r2SCAN run on VIn3O4 (Imm2) finished: ρ_calc = 5.138 g cm⁻³, average nearest-neighbour interatomic distance = 1.971 Å, lattice constant a = 5.755 Å, unit-cell edge length b = 7.656 Å, unit-cell edge length c = 6.740 Å, average distance from the In site to its first coordination shell = 2.469 Å
HSE06 run on Zn2PtTi3 (P-3m1) finished: mean atomic volume = 15.4 Å³/atom
r2SCAN run on BiYbO4 (I41/amd) (remark: doubtful) finished: hole conductivity effective mass (directional harmonic mean) = 1.223 m_e
r2SCAN run on ordered Al1.5In0.5S2Se (Cm) finished: average distance between In and its 4 nearest neighbours = 2.520 Å, average distance between Al and its 4 nearest neighbours = 2.309 Å
r2SCAN with spin–orbit coupling run on ordered Ga0.25Al0.75As (P-43m) finished: intrinsic S at 900 K = -333 μV K⁻¹
r2SCAN run on Zr2NiSiP (P63/mmc) finished: unscreened Drude plasma frequency ħω_p = 3.66 eV, smallest principal Drude plasma energy ħω_p = 3.46 eV, lowest plasmon frequency = 17.71 eV, solar absorptance of an opaque sample = 50 %, visible light transmittance of a 10 nm film = 30 %, energy width ΔE of the hyperbolic window = 0.00 eV
r2SCAN run on Ru8MgSr7F48 (P1) finished: elastic shear modulus = 19 GPa, modulus of elasticity = 47 GPa
r2SCAN+rVV10 shifted to the HSE06 gap run on Dy3NTe3 (P21/c) finished: refractive index extrapolated to infinite wavelength = 2.89, high-frequency dielectric constant ε_∞ = 8.36, refractive index at 589 nm = 3.50, birefringence in the long-wavelength limit = 0.164, birefringence Δn at 589 nm = 0.584, optical absorption edge at 1 μm⁻¹ (direct transitions only) = 2.10 eV
r2SCAN+U and HSE06 run on Sr2MnHfO6 (C2/m) finished: ε(0) = 25.5
r2SCAN run on Zr2O(AsO4)2 (C2/m), (100) surface, ending in ZrO3 over O finished: surface energy = 0.53 J/m^2
r2SCAN with HSE06 band edges run on PtLa2BaO5 (P4/mbm), N_O center, 8k site at (0.36, 0.86, 0.25), growth conditions most favorable to the defect finished: formation energy E_f of the defect with charge +1 for a Fermi level at the top of the valence band = 1.98 eV, formation energy E_f of the defect with charge 0 for a Fermi level at the top of the valence band = 3.03 eV, formation energy E_f of the defect with charge -1 for a Fermi level at the top of the valence band = 4.44 eV
r2SCAN run on Ru2Ni (C2/c) finished: zz component of the Ni electric-field-gradient tensor in its principal axis system = -1.82 ×10²¹ V/m², asymmetry parameter of the electric field gradient at Ni = 0.69, magnitude of the Ni quadrupole coupling constant = 7.14 MHz, maximum nickel nuclear quadrupole resonance (NQR) frequency = 3.84 MHz, zz component of the Ru electric-field-gradient tensor in its principal axis system = -3.05 ×10²¹ V/m², asymmetry parameter of the electric field gradient at Ru = 0.43
r2SCAN run on AlPtNb6 (Pm-3) finished: reflectance (λ = 450 nm) = 63 %, reflectance (λ = 550 nm) = 63 %, reflectance (λ = 633 nm) = 65 %, reflectance (λ = 650 nm) = 66 %
r2SCAN+rVV10 run on YNi2In (Pmma) finished: mean atomic volume = 17.4 Å³/atom
r2SCAN run on CuLaCaS3 (Pnma) finished: mean atomic volume = 21.3 Å³/atom
PET-OMAD-S (machine-learned potential) run on RbScTe2 (P63/mmc), -0.8% biaxial strain in the (0001) plane finished: mean atomic volume = 32.4 Å³/atom
r2SCAN shifted to the HSE06 gap run on NbSbO4 (Pna21) finished: refractive index along the a axis at 589 nm = 2.43, real part of the refractive index for E ∥ b at 589 nm = 2.38, refractive index n in the crystallographic c direction at λ = 589 nm = 2.41; vs experiment: refractive index = 2.46 (stibiocolumbite, at 589 nm, greatest principal value), refractive index = 2.419 (stibiocolumbite, single crystal, at 589 nm, middle principal value)
r2SCAN with spin–orbit coupling run on AlAgGeTe4 (I-4) (remark: The undoped crystal's own electrons and holes change the coefficient by 10 μV/K or more up to 10¹⁸ per cm³ at 600 K and up to 10¹⁹ at 900 K, and the second set's often at heavier doping and lower temperature too. Those values hang on the gap, and on giving electrons and holes the same relaxation time. r2SCAN usually makes a gap too narrow. HSE06 gives these bands a gap of 0.88 eV) finished: intrinsic S at 300 K = 77 μV K⁻¹, intrinsic S at 600 K = -33 μV K⁻¹, intrinsic S at 900 K = -36 μV K⁻¹
HSE06 run on glassy Zr0.1818Al0.1818O0.6364, Cl_i center, site-averaged (remark: this method failed its lab check; a learned potential made the glass) finished: effective correlation energy U for charge state 0 = -0.92 eV
PET-OMAD-S+D3(BJ) (machine-learned potential) run on AlInSe3 (R3m), 2D sheet, 2-layer slab finished: energy of cleavage = 0.62 J/m^2
r2SCAN run on Co2TiMg3 (Fd-3m) finished: mean atomic volume = 16.2 Å³/atom
r2SCAN run on Zn2CuNi (P4/mmm) finished: ΔE_f = -0.17 eV per atom
r2SCAN with spin–orbit coupling run on KCu2NbS4 (Ama2) finished: intrinsic S at 900 K = 237 μV K⁻¹
r2SCAN run on NaTl2AgF6 (R3) finished: conduction-band effective mass = 1.20 m_e